* zinc indium gallium oxide ZnInGaO4 (R3m), Ag_i center, growth conditions giving the lowest defect formation energy: r2SCAN with HSE06 band edges formation energy at the VBM for charge state +3 0.02 eV, formation energy at the VBM for charge state +2 0.43 eV, formation energy at the VBM for charge state +1 1.33 eV, formation energy at the VBM for charge state 0 4.31 eV
* Ag2MgGeO4 (I-4), Ag_Mg center, reservoirs: phases into which the host would decompose: r2SCAN with HSE06 band edges formation energy at the VBM for charge state -1 2.33 eV
* copper tin tungsten selenide Cu6SnWSe8 (F-43m), Nb_W center, growth conditions giving the lowest defect formation energy: r2SCAN with HSE06 band edges formation energy at the VBM for charge state 0 0.80 eV, formation energy at the VBM for charge state -1 0.97 eV
* TeOF2 (P21), O_F center, 2a (0.3, 0.08, 0.17), allowed μ_i giving the lowest defect ΔH_f: r2SCAN+rVV10 with HSE06 band edges formation energy at the VBM for charge state -1 3.29 eV
* chalcopyrite AgAlSe2, Mg_Al center, growth conditions giving the lowest defect formation energy: r2SCAN with HSE06 band edges formation energy at the VBM for charge state 0 1.12 eV, formation energy at the VBM for charge state -1 1.30 eV
* gamma-Si3N4, Si_i center, growth conditions giving the lowest defect formation energy: r2SCAN with HSE06 band edges formation energy at the VBM for charge state -2 19.95 eV
* LiAg2PS4 (I-42m), Cl_S center, growth conditions giving the lowest defect formation energy: r2SCAN with HSE06 band edges formation energy at the VBM for charge state +1 0.58 eV, formation energy at the VBM for charge state 0 1.62 eV, formation energy at the VBM for charge state -1 2.87 eV
* Zn(NH3)CO3 (Pna21), N_O center, Wyckoff 4a, (x, y, z) = (0.01, 0.11, 0.72), μ_i fixed by the compound's decomposition products: r2SCAN+rVV10 with HSE06 band edges formation energy at the VBM for charge state 0 1.95 eV, formation energy at the VBM for charge state -1 4.87 eV
* Al2SbAs (P-4m2), v_Sb center, growth conditions giving the lowest defect formation energy: r2SCAN+rVV10 with HSE06 band edges (remark: further charges may be stable) formation energy at the VBM for charge state +3 2.64 eV, formation energy at the VBM for charge state +2 2.55 eV, formation energy at the VBM for charge state +1 2.33 eV, formation energy at the VBM for charge state 0 2.82 eV, formation energy at the VBM for charge state -1 3.29 eV, formation energy at the VBM for charge state -2 5.14 eV
* hexagonal InGaO3 (P63/mmc), Mg on In's site, in the growth that favours it most: r2SCAN with HSE06 band edges formation energy at the VBM for charge state +2 1.52 eV, formation energy at the VBM for charge state 0 2.27 eV, formation energy at the VBM for charge state -1 3.22 eV
* SrCuSF (P4/nmm), H_i center, growth conditions giving the lowest defect formation energy: r2SCAN with HSE06 band edges formation energy at the VBM for charge state +1 1.08 eV, formation energy at the VBM for charge state 0 2.41 eV, formation energy at the VBM for charge state -1 3.96 eV
* α-AgSbS2 (C2/c), v_Sb center, growth conditions giving the lowest defect formation energy: r2SCAN with HSE06 band edges (remark: further charges may be stable) formation energy at the VBM for charge state +1 0.62 eV, formation energy at the VBM for charge state -1 2.00 eV, formation energy at the VBM for charge state -3 4.46 eV
* anti-Ruddlesden-Popper Ca4Sb2O (I4/mmm), F_O center, growth conditions giving the lowest defect formation energy: r2SCAN+rVV10 with HSE06 band edges (remark: further charges may be stable) formation energy at the VBM for charge state +1 -1.06 eV
* YScO2Se (P21/m), Se on O's site, site 2e at 0.97 0.25 0.1, in the growth that favours it most: r2SCAN with HSE06 band edges formation energy at the VBM for charge state +4 0.07 eV, formation energy at the VBM for charge state +3 0.29 eV, formation energy at the VBM for charge state +1 1.63 eV, formation energy at the VBM for charge state 0 2.49 eV
* vanadium ruthenium arsenide VRuAs (F-43m), Va_As center, growth conditions giving the lowest defect formation energy: r2SCAN with HSE06 band edges formation energy at the VBM for charge state +1 3.24 eV
* SrCa(CO3)2 (Pmc21), N_O center, 4c site (0.21, 0.49, 0.04), most favorable growth conditions for this defect: r2SCAN with HSE06 band edges (remark: further charges may be stable) formation energy at the VBM for charge state 0 2.53 eV, formation energy at the VBM for charge state -1 5.42 eV
* Sr2ZnSbP (P21/m), v_Sb center, growth conditions giving the lowest defect formation energy: r2SCAN+rVV10 with HSE06 band edges (remark: further charges may be stable) formation energy at the VBM for charge state +3 2.24 eV, formation energy at the VBM for charge state +2 1.93 eV, formation energy at the VBM for charge state +1 1.89 eV, formation energy at the VBM for charge state 0 2.85 eV
* gallium aluminum antimonide GaAlSb2 (I-42d), Sb_Al center, growth conditions giving the lowest defect formation energy: r2SCAN+rVV10 with HSE06 band edges (remark: further charges may be stable) formation energy at the VBM for charge state +2 0.52 eV, formation energy at the VBM for charge state +1 0.88 eV, formation energy at the VBM for charge state 0 1.72 eV, formation energy at the VBM for charge state -1 3.00 eV, formation energy at the VBM for charge state -2 4.25 eV, formation energy at the VBM for charge state -3 6.12 eV
* α-V2O5 (Pmmn), C on O's site, site 2a at 0.25 0.25 0.01, in the growth that favours it most: r2SCAN+rVV10 with HSE06 band edges (remark: further charges may be stable) formation energy at the VBM for charge state +4 -4.50 eV, formation energy at the VBM for charge state +3 -2.85 eV
* Cd2Ge2As3P (C2), In_Cd center, growth conditions giving the lowest defect formation energy: r2SCAN+rVV10 with HSE06 band edges formation energy at the VBM for charge state +1 -0.21 eV, formation energy at the VBM for charge state 0 0.60 eV
* chalcopyrite CdSnAs2, H_i center, growth conditions giving the lowest defect formation energy: r2SCAN+rVV10 with HSE06 band edges formation energy at the VBM for charge state +1 1.04 eV, formation energy at the VBM for charge state 0 1.31 eV
* SrCuSbOSe2 (P21/m), vanadium replacing Cu, growth conditions giving the lowest defect formation energy: r2SCAN with HSE06 band edges (remark: further charges may be stable) formation energy at the VBM for charge state -2 7.05 eV, formation energy at the VBM for charge state -3 8.88 eV, formation energy at the VBM for charge state -4 10.63 eV
* potassium uranium oxide K2UO4 (I4/mmm), v_K center, growth conditions giving the lowest defect formation energy: r2SCAN with HSE06 band edges formation energy at the VBM for charge state +1 1.69 eV, formation energy at the VBM for charge state 0 2.02 eV, formation energy at the VBM for charge state -1 2.72 eV
* 4M-YSeF, Br_Se center, 2e site at (0.16, 0.25, 0.99), most favorable growth conditions for the defect: r2SCAN with HSE06 band edges (remark: further charges may be stable) formation energy at the VBM for charge state +1 -1.83 eV
* barium zirconium oxide BaZrO3 (I4/mcm), v_Ba center, growth conditions giving the lowest defect formation energy: r2SCAN with HSE06 band edges formation energy at the VBM for charge state +2 3.34 eV, formation energy at the VBM for charge state +1 3.65 eV, formation energy at the VBM for charge state -2 5.06 eV
* AuAsO4 (C2/c), v_O center, Wyckoff site 8f, x = 0.18, y = 0.09, z = 0.78, chemical potentials fixed by the decomposition phases: r2SCAN with HSE06 band edges (remark: further charges may be stable) formation energy at the VBM for charge state +1 1.51 eV, formation energy at the VBM for charge state 0 1.27 eV, formation energy at the VBM for charge state -1 4.39 eV
* orthorhombic SiP2 (Pbam), P vacancy, site 4g at 0.17 0.3 0, in the growth that favours it most: r2SCAN+rVV10 with HSE06 band edges (remark: further charges may be stable) formation energy at the VBM for charge state +1 2.07 eV, formation energy at the VBM for charge state 0 2.62 eV, formation energy at the VBM for charge state -1 3.74 eV
* β-Ga2O3, Cr_Ga center, most favourable growth environment for this defect, position 4i, (x, y, z) = (0.34, 0, 0.19): r2SCAN with HSE06 band edges formation energy at the VBM for charge state +3 -2.17 eV, formation energy at the VBM for charge state +2 -2.29 eV, formation energy at the VBM for charge state +1 -1.70 eV, formation energy at the VBM for charge state 0 -0.03 eV
* 1T-HfS2, v_Hf center, growth conditions giving the lowest defect formation energy: r2SCAN+rVV10 with HSE06 band edges formation energy at the VBM for charge state -4 8.45 eV
* gallium sulfide GaS (R-3m), H_i center, growth conditions giving the lowest defect formation energy: r2SCAN+rVV10 with HSE06 band edges formation energy at the VBM for charge state +1 0.71 eV, formation energy at the VBM for charge state 0 2.47 eV, formation energy at the VBM for charge state -1 3.05 eV
* lithium tantalum oxide Li7TaO6 (R3), Ni_Li center, 9b position, fractional coordinates 0.02, 0.73, 0.56, optimal growth conditions for forming the defect: r2SCAN with HSE06 band edges formation energy at the VBM for charge state +3 -3.05 eV, formation energy at the VBM for charge state +2 -2.79 eV, formation energy at the VBM for charge state +1 -1.52 eV, formation energy at the VBM for charge state 0 1.74 eV, formation energy at the VBM for charge state -1 6.19 eV
* cesium copper sulfide CsCuS4 (P212121), H_i center, growth conditions giving the lowest defect formation energy: r2SCAN+rVV10 with HSE06 band edges formation energy at the VBM for charge state +1 0.51 eV, formation energy at the VBM for charge state 0 1.12 eV, formation energy at the VBM for charge state -1 2.35 eV